Calculated properties

Calculations on L21 SnFeRu2 with PBE yield a conventional cell volume (Z = 4) of 241.4 Å³ and a volume per atom of 15.09 Å³.

With r²SCAN, we obtain for IrRh2Mn (P4/mmm) a conventional cell volume (Z = 1) of 54.96 Å³ and a volume per atom of 13.74 Å³.

With MACE-MPA-0 (machine-learned potential), we obtain for cubic perovskite TaRbO3 a conventional cell volume of 67.59 Å³ and a number of atoms in the cell of 5.

With r²SCAN, we obtain for LiNaRbP (R3m) a conventional cell volume (hexagonal axes, 12 atoms) of 342.0 Å³ and a volume per atom of 28.50 Å³.